Simulation summary

* tetragonal RuWTa2 [P4/mmm]: MACE-MPA-0 (machine-learned potential) volume of the unit cell (Z = 1) 66.19 Å³, volume per atom 16.55 Å³
* Cd5SSe2Te2 [Imm2]: PBEsol volume of the conventional unit cell 475.6 Å³, number of formula units Z 2, volume per atom 23.78 Å³
* AlBSb2 [R3m]: r²SCAN unit cell volume (hexagonal axes) 285.9 Å³, number of formula units Z 3
* monoclinic AgCuAsO3 [Pc]: HSE06 unit-cell volume (24 atoms) 326.0 Å³
* Ga7As6Sb [I-4m2]: PET-OMAD-S (machine-learned potential) unit cell volume 657.8 Å³, number of formula units Z 2, volume per atom 23.49 Å³
* trigonal NbSc3Ag6NdKO12 [P312]: r²SCAN unit cell volume 363.1 Å³, number of atoms in the cell 24
* tetragonal ordered SrZr0.5Hf0.5O3 [P4mm]: MACE-MPA-0 (machine-learned potential) volume of the unit cell (10 atoms) 145.7 Å³, volume per atom 14.57 Å³
* hexagonal Zn2CaO3 [P6_3mc]: PET-MAD-S 1.6 (machine-learned potential) cell volume V (Z = 2) 162.8 Å³, volume per atom 13.57 Å³
* TiVMo2S8 [P-1]: rVV10 conventional cell volume (Z = 1) 220.9 Å³
* Au5Pd [P4/mmm]: SOGGA volume of the unit cell (6 atoms) 97.80 Å³
* rock-salt HfN [Fm-3m]: AM05 unit cell volume (Z = 4) 90.85 Å³, volume per atom 11.36 Å³
* monoclinic BiTlTeSe [C2/m]: AM05 conventional cell volume (16 atoms) 515.5 Å³, volume per atom 32.22 Å³
* orthorhombic Mg4Te3S [Amm2]: r2SCAN+rVV10 unit cell volume 503.0 Å³, number of formula units Z 2
* vacancy-ordered double perovskite rubidium hexachlorozirconate: SevenNet-0 (machine-learned potential) unit cell volume (Z = 4) 1139 Å³
* monoclinic Hg3GeSe4 [C2]: HSE06+D3(BJ) unit cell volume 425.5 Å³, number of atoms in the cell 16
* orthorhombic ordered Mg0.2Hg0.8S0.6Se0.4 [F222]: PET-OMat-S (machine-learned potential) unit cell volume 1108 Å³, number of atoms in the cell 40